DFT results

AlVO3 (P21/m) was studied in r2SCAN+U shifted to the HSE06 gap, where its static refractive index n(0) equals 1.89, its high-frequency relative permittivity equals 3.56, its refractive index at 589 nm equals 1.92, its double refraction at long wavelengths equals 0.084, its birefringence at a wavelength of 589 nm equals 0.094 and its Abbe coefficient equals 33. magnesium arsenide (P4_2/nmc) was studied in r2SCAN + SOC, where its valence-band spin splitting equals 0.00 meV, its k-linear spin-splitting coefficient of the valence band equals 0.00 eV Å, its SOC-induced conduction-band spin splitting equals 0.00 meV and its conduction band spin splitting parameter α_c equals 0.00 eV Å.